Mo<sub>2</sub>B (#87) was studied in r2SCAN, where its net magnetisation per formula unit equals 0.00 μB.
Within LDA, Mo₃ReS₅Se₃ (P3m1, #156) is found to have a net magnetisation per formula unit of 0.00 μB.
Ba3CaRe2O9 (P-3m1) was studied in r2SCAN, where its net magnetisation per formula unit equals 0.00 μB.
tetrarooseveltite (BiAsO<sub>4</sub>) was studied in r2SCAN+rVV10, where its net magnetisation per formula unit equals 0.00 μB.
Within optB88-vdW+SOC, Sc<sub>3</sub>PtMn<sub>2</sub> (#123) (remark: another spin order may be lower) is found to have a net magnetisation per formula unit of 5.00 μB.
Within r2SCAN, Cu6Zn3Si (P21/m) is found to have a net magnetisation per formula unit of 0.00 μB.
Within r2SCAN, SrLuPt2P2 (P-3m1) is found to have a net magnetisation per formula unit of 0.00 μB.
Within r2SCAN+U, ZrTiVO6 (Pmn21) (remark: the magnetic order is undecided) is found to have a net magnetisation per formula unit of 1.00 μB.
Within r2SCAN+D4, monoclinic CrS (remark: in its own antiferromagnetic order) is found to have a net magnetisation per formula unit of 0.00 μB.
Within r2SCAN+rVV10, CdZn4Cl10 (P42/n) is found to have a net magnetisation per formula unit of 0.00 μB.
Within r2SCAN+rVV10, NaAlSiTeSe2S (P1) is found to have a net magnetisation per formula unit of 0.00 μB.
Within PBE, Sc<sub>2</sub>Co<sub>3</sub>Al<sub>9</sub> (#63) is found to have a net magnetisation per formula unit of 0.00 μB.
Within r2SCAN, Cu<sub>2</sub>Al (#70) is found to have a net magnetisation per formula unit of 0.00 μB.
Ca<sub>2</sub>NbWO<sub>6</sub> (#14) was studied in r2SCAN+U, where its net magnetisation per formula unit equals 0.00 μB.
Mn<sub>5</sub>In<sub>3</sub>O<sub>14</sub> (#157) was studied in PBE+U (remark: another spin order may be lower), where its net magnetisation per formula unit equals 15.99 μB.
Within rVV10, BaCaRuInO<sub>6</sub> (#216) (remark: not the ground state) is found to have a net magnetisation per formula unit of 3.0 μB.